Simulation summary

Q: What does r2SCAN give for Ba4PbSeI2 in P2/m?
A: The shortest distance from Pb to its first shell of neighbours is 3.355 Å and the longest distance from Pb to its first shell of neighbours is 3.403 Å.